GaO2Si in P-6m2 by r2SCAN => unit cell volume (Z = 4) 292.2 Å³
Al5TaTi2 in Pmmm by LDA => volume of the unit cell (Z = 1) 122.4 Å³